We ran r2SCAN+rVV10 on Sn<sub>4</sub>AsTe<sub>2</sub>S (space group P2/m, #10) and found that its E_above_hull is 59 meV per atom, its cohesive energy is 3.36 eV per atom, its total DOS at the Fermi energy is 0.33 per eV per atom, its Sommerfeld parameter γ from the bare DOS at E<sub>F</sub> is 6.32 mJ/(mol K²), its ρ is 6.36 g/cm^3 and its E<sub>form</sub> (SOC) is -0.226 eV per atom.

We ran r2SCAN, harmonic on ZrSiO4 (space group I41/amd) and found that its edge wavenumber ratio ν<sub>high</sub>/ν<sub>low</sub> for the first gap in the r2SCAN lattice vibration spectrum (1 in the absence of a gap) is 1.07, its zero-point energy (ZPE) calculated with r2SCAN is 88.7 meV per atom and its phonon entropy at 298 K calculated with r2SCAN is 85.2 J/(mol K). Experiment gives it a standard entropy of 84 J/(mol K) (zircon, 298 K).

When Pt<sub>5</sub>SiAs (space group P4/mmm, #123) is calculated with DFT (r2SCAN), the E_above_hull is 166 meV per atom, the cohesive energy is 5.45 eV per atom, the total DOS at the Fermi energy is 0.57 per eV per atom, the Sommerfeld parameter γ from the bare DOS at E<sub>F</sub> is 9.38 mJ/(mol K²), the ρ is 16.38 g/cm^3 and the E<sub>form</sub> (SOC) is -0.272 eV per atom.

We ran DFT (r2SCAN) on Mg<sub>2</sub>In<sub>2</sub>Sn (space group C2/c, #15) and found that its E_above_hull is 111 meV per atom, its cohesive energy is 2.34 eV per atom, its total DOS at the Fermi energy is 0.37 per eV per atom, its Sommerfeld parameter γ from the bare DOS at E<sub>F</sub> is 4.35 mJ/(mol K²), its ρ is 5.19 g/cm^3 and its E<sub>form</sub> (SOC) is -0.047 eV per atom.

We ran PBEsol+DMFT on VWTa2S8 (space group Imm2) (P = 0.5 GPa) and found that its electronic specific heat coefficient C<sub>el</sub>/T is 18.74 mJ/(mol K²).

When TaNbWRu (space group F-43m) is calculated with DFT (r2SCAN), the E_above_hull is 11 meV per atom, the cohesive energy is 7.42 eV per atom, the total DOS at the Fermi energy is 0.31 per eV per atom, the Sommerfeld parameter γ from the bare DOS at E<sub>F</sub> is 2.92 mJ/(mol K²), the ρ is 14.27 g/cm^3 and the E<sub>form</sub> (SOC) is -0.251 eV per atom.

When Ti<sub>2</sub>NiPtGa<sub>2</sub> (space group P-6m2, #187) is calculated with DFT (r2SCAN), the E_above_hull is 45 meV per atom, the cohesive energy is 4.93 eV per atom, the total DOS at the Fermi energy is 0.48 per eV per atom, the Sommerfeld parameter γ from the bare DOS at E<sub>F</sub> is 6.72 mJ/(mol K²), the ρ is 9.30 g/cm^3 and the E<sub>form</sub> (SOC) is -0.697 eV per atom.

When La2RhCu3Ge4 (space group P-4m2) is calculated with DFT (r2SCAN), the E_above_hull is 66 meV per atom, the cohesive energy is 4.68 eV per atom, the total DOS at the Fermi energy is 0.54 per eV per atom, the Sommerfeld parameter γ from the bare DOS at E<sub>F</sub> is 12.8 mJ/(mol K²) and the ρ is 7.84 g/cm^3.

When CaGa<sub>2</sub>Sn (space group P4/mmm, #123) is calculated with DFT (r2SCAN), the E_above_hull is 166 meV per atom, the cohesive energy is 3.06 eV per atom, the total DOS at the Fermi energy is 0.51 per eV per atom, the Sommerfeld parameter γ from the bare DOS at E<sub>F</sub> is 4.84 mJ/(mol K²), the ρ is 5.58 g/cm^3 and the E<sub>form</sub> (SOC) is -0.307 eV per atom.

We ran r2SCAN+rVV10, harmonic on CsRbHf<sub>4</sub>Zr<sub>4</sub>N<sub>10</sub> (space group P2/m, #10) and found that its edge wavenumber ratio ν<sub>high</sub>/ν<sub>low</sub> for the first gap in the r2SCAN lattice vibration spectrum (1 in the absence of a gap) is 1.3, its zero-point energy (ZPE) calculated with r2SCAN is 59.8 meV per atom and its phonon entropy at 298 K calculated with r2SCAN is 438 J/(mol K).

We ran DFT (r2SCAN) on Y<sub>2</sub>Ir<sub>5</sub>InB<sub>2</sub> (space group P4/mbm, #127) and found that its E_above_hull is 0.0 meV per atom, its cohesive energy is 6.62 eV per atom, its total DOS at the Fermi energy is 0.23 per eV per atom, its Sommerfeld parameter γ from the bare DOS at E<sub>F</sub> is 5.4 mJ/(mol K²), its ρ is 14.11 g/cm^3 and its E<sub>form</sub> (SOC) is -0.734 eV per atom.

When Y<sub>3</sub>Mn<sub>2</sub>Ru<sub>4</sub> (space group P-1, #2) is calculated with DFT (r2SCAN), the E_above_hull is 0.0 meV per atom, the cohesive energy is 5.19 eV per atom, the total DOS at the Fermi energy is 0.69 per eV per atom, the Sommerfeld parameter γ from the bare DOS at E<sub>F</sub> is 14.58 mJ/(mol K²) and the ρ is 8.04 g/cm^3.

When La2TmCuS5 (space group Cmc21) is calculated with DFT (r2SCAN), the E_above_hull is 4 meV per atom, the total DOS at the Fermi energy is 0.03 per eV per atom, the Sommerfeld parameter γ from the bare DOS at E<sub>F</sub> is 0.63 mJ/(mol K²) and the ρ is 5.68 g/cm^3.

We ran DFT (r2SCAN) on LiSr2Ge3 (space group Fddd) and found that its E_above_hull is 0.0 meV per atom, its cohesive energy is 3.45 eV per atom, its total DOS at the Fermi energy is 0.16 per eV per atom, its Sommerfeld parameter γ from the bare DOS at E<sub>F</sub> is 2.22 mJ/(mol K²) and its ρ is 4.44 g/cm^3.

We ran DFT (r2SCAN) on SrMgCuSn<sub>2</sub> (space group I-4m2, #119) and found that its E_above_hull is 47 meV per atom, its cohesive energy is 3.18 eV per atom, its total DOS at the Fermi energy is 0.22 per eV per atom, its Sommerfeld parameter γ from the bare DOS at E<sub>F</sub> is 2.60 mJ/(mol K²), its ρ is 5.49 g/cm^3 and its E<sub>form</sub> (SOC) is -0.401 eV per atom.

When Ag<sub>3</sub>In with 1/5 of the In sublattice occupied by Sb is calculated with DFT (r2SCAN), the relative volume of formation is -6.16 %, the ΔH<sub>f</sub> is -0.0174 eV/atom and the ΔE vs. competing phases is 0.035 eV/atom.

When Co<sub>3</sub>NiP<sub>2</sub> (space group Pmc2<sub>1</sub>, #26) is calculated with DFT (r2SCAN), the E_above_hull is 34 meV per atom, the cohesive energy is 4.72 eV per atom, the total DOS at the Fermi energy is 0.34 per eV per atom, the Sommerfeld parameter γ from the bare DOS at E<sub>F</sub> is 4.86 mJ/(mol K²) and the ρ is 7.77 g/cm^3.

We ran DFT-PBEsol on AuAsO<sub>4</sub> (space group C2/c, #15) (remark: doubtful: it relaxed to a cell whose proportions differ from the given one's by over 8%) and found that its wavenumber of the lowest-lying optical phonon at the Brillouin zone centre (negative if imaginary) is 79.01 cm⁻¹, its linear CTE α<sub>avg</sub> (300 K) is 3.695 10⁻⁶/K, its Grüneisen coefficient at a temperature of 300 K is 0.117, its isobaric heat capacity at room temperature is 109.14 J/(mol K) and its S(298.15 K) is 127.74 J/(mol K).

We ran r2SCAN, harmonic, at constant volume on stannite Cu2HgSnTe4 and found that its lattice specific heat at 298 K in the harmonic approximation (r2SCAN) is 194.4 J/(mol K).

We ran DFT (r2SCAN) on Ta<sub>6</sub>CoGa<sub>2</sub> (space group P-62m, #189) and found that its E_above_hull is 22 meV per atom, its cohesive energy is 6.71 eV per atom, its total DOS at the Fermi energy is 0.52 per eV per atom, its Sommerfeld parameter γ from the bare DOS at E<sub>F</sub> is 10.98 mJ/(mol K²), its ρ is 14.43 g/cm^3 and its E<sub>form</sub> (SOC) is -0.260 eV per atom.

We ran DFT (r2SCAN) on Sr<sub>2</sub>Bi<sub>2</sub>O<sub>2</sub>Se<sub>3</sub> (space group C2/m, #12) and found that its vib. entropy (50 K) is 55.8 J/(mol K), its vib. entropy (100 K) is 141.3 J/(mol K), its vib. entropy (200 K) is 261.9 J/(mol K), its vib. entropy (298 K) is 342.9 J/(mol K), its vib. entropy (600 K) is 493.2 J/(mol K) and its vib. entropy (1000 K) is 605.7 J/(mol K).

We ran DFT (r2SCAN) on Hf<sub>2</sub>AgZn (space group P4mm, #99) and found that its E_above_hull is 43 meV per atom, its cohesive energy is 4.40 eV per atom, its total DOS at the Fermi energy is 0.30 per eV per atom, its Sommerfeld parameter γ from the bare DOS at E<sub>F</sub> is 2.88 mJ/(mol K²), its ρ is 11.68 g/cm^3 and its E<sub>form</sub> (SOC) is -0.135 eV per atom.

When MnCo<sub>4</sub>Ni<sub>4</sub> (space group I4/mmm, #139) is calculated with DFT (r2SCAN), the E_above_hull is 77 meV per atom, the cohesive energy is 4.55 eV per atom, the total DOS at the Fermi energy is 0.82 per eV per atom, the Sommerfeld parameter γ from the bare DOS at E<sub>F</sub> is 17.37 mJ/(mol K²) and the ρ is 8.85 g/cm^3.

We ran PET-OMAD-S (machine-learned potential) on BaCaMo<sub>2</sub>O<sub>8</sub> (space group I-4, #82) and found that its linear CTE α<sub>avg</sub> (300 K) is 16.85 10⁻⁶/K, its Grüneisen coefficient at a temperature of 300 K is 1.561, its isobaric heat capacity at room temperature is 237.6 J/(mol K) and its S(298.15 K) is 285.0 J/(mol K).

When Zr<sub>66</sub>Ta<sub>34</sub> glass is calculated with DFT (r2SCAN) (remark: a learned potential made the glass; some cells are partly ordered), the D(E<sub>F</sub>) is 1.1 per eV per atom and the bare linear-in-T coefficient of the electronic specific heat is 3.1 ×10⁻⁴ k_B/K per atom.

When SrPdAgGa<sub>2</sub> (space group I-4m2, #119) is calculated with DFT (r2SCAN), the E_above_hull is 52 meV per atom, the cohesive energy is 3.41 eV per atom, the total DOS at the Fermi energy is 0.42 per eV per atom, the Sommerfeld parameter γ from the bare DOS at E<sub>F</sub> is 5.00 mJ/(mol K²) and the ρ is 7.00 g/cm^3.

When ZrTa3C4 (space group I4/mmm) is calculated with DFT (r2SCAN), the E_above_hull is 17 meV per atom, the cohesive energy is 8.28 eV per atom, the total DOS at the Fermi energy is 0.29 per eV per atom, the Sommerfeld parameter γ from the bare DOS at E<sub>F</sub> is 5.52 mJ/(mol K²), the ρ is 12.3 g/cm^3 and the E<sub>form</sub> (SOC) is -0.769 eV per atom.

We ran DFT (r2SCAN) on Y<sub>5</sub>Rh<sub>2</sub>Au (space group I4/mcm, #140) and found that its E_above_hull is 8 meV per atom, its cohesive energy is 5.10 eV per atom, its total DOS at the Fermi energy is 0.60 per eV per atom, its Sommerfeld parameter γ from the bare DOS at E<sub>F</sub> is 11.36 mJ/(mol K²), its ρ is 7.22 g/cm^3 and its E<sub>form</sub> (SOC) is -0.750 eV per atom.

When KPr(SO<sub>4</sub>)<sub>2</sub> (space group P-1, #2) is calculated with DFT (r2SCAN), the vib. entropy (50 K) is 20 J/(mol K), the vib. entropy (100 K) is 71 J/(mol K), the vib. entropy (200 K) is 161 J/(mol K), the vib. entropy (298 K) is 233 J/(mol K), the vib. entropy (600 K) is 394 J/(mol K) and the vib. entropy (1000 K) is 533 J/(mol K).

When Cr<sub>3</sub>Co<sub>3</sub>B<sub>4</sub> (space group Amm2, #38) is calculated with DFT (r2SCAN), the E_above_hull is 60 meV per atom, the cohesive energy is 5.19 eV per atom, the total DOS at the Fermi energy is 0.56 per eV per atom, the Sommerfeld parameter γ from the bare DOS at E<sub>F</sub> is 13.1 mJ/(mol K²) and the ρ is 7.17 g/cm^3.

When MnFe<sub>3</sub>Ga (space group P2<sub>1</sub>/m, #11) is calculated with DFT (r2SCAN), the E_above_hull is 82 meV per atom, the cohesive energy is 4.05 eV per atom, the total DOS at the Fermi energy is 0.53 per eV per atom, the Sommerfeld parameter γ from the bare DOS at E<sub>F</sub> is 6.20 mJ/(mol K²) and the ρ is 7.69 g/cm^3.

When Co<sub>2</sub>PtPd (space group Pmmm, #47) (at the lattice parameters of Co<sub>2</sub>PtCu) is calculated with PBEsol+DMFT, the electronic specific heat coefficient C<sub>el</sub>/T is 62.68 mJ/(mol K²).